DFT results

* zinc blende InP (No. 216): PET-MAD-S 1.6+D3(BJ) (machine-learned potential) conventional cell volume 202.8 Å³, number of formula units Z 4
* InRe3Se4Br2 (No. 12): r2SCAN+rVV10 conventional cell volume 989.6 Å³, number of formula units Z 4
* NbB3 (No. 12): r2SCAN meta-GGA conventional cell volume (Z = 4) 138.4 Å³, volume per atom 8.650 Å³
* Nb3CrC4 (No. 221): BEEF-vdW conventional cell volume 86.69 Å³, number of formula units Z 1